rock-salt barium telluride, +1.5% uniaxial strain along [110] | rSCAN | theoretical bandgap energy 1.9 eV
Li2PtCl6 [Fm-3m] | WC | theoretical bandgap energy 1.3 eV
ordered In0.5Ga0.5S [Pmn21] | r2SCAN | theoretical bandgap energy 2.3 eV
WMoSSe3 [Pmn21], -0.5% biaxial strain in the (010) plane | GFN1-xTB (tight binding) | theoretical bandgap energy 1.0 eV